Mo₂SSe₂Te (R3m) by r²SCAN+D3(BJ)-ATM => volume of the conventional unit cell (hexagonal axes) 379.8 Å³, number of formula units Z 3
CoAs (P63mc) by SevenNet-l3i5 (machine-learned potential) => volume of the conventional unit cell (4 atoms) 62.75 Å³, volume per atom 15.69 Å³
antiperovskite Sc3InN (Pm-3m) by optPBE-vdW => volume of the conventional unit cell 89.60 Å³, number of formula units Z 1
chromium fluoride CrF₂ (Pbca) by r²SCAN+U => volume of the conventional unit cell (12 atoms) 148.1 Å³
cesium lanthanum iodide CsLaI₃ (P6₃/mmc) by r²SCAN+rVV10 => volume of the conventional unit cell (Z = 2) 466.3 Å³
Nb₂Li₂Se₃S (P3m1) by HSE06 => volume of the conventional unit cell 138.2 Å³, number of formula units Z 1
cesium lead bromide CsPbBr₃ (R3̄c) by ωB97X => volume of the conventional unit cell (hexagonal axes) 1249 Å³, number of formula units Z 6
Ta3Ni (Pm-3n) by PET-OMat-S (machine-learned potential) => volume of the conventional unit cell 131.6 Å³, number of formula units Z 2, volume per atom 16.45 Å³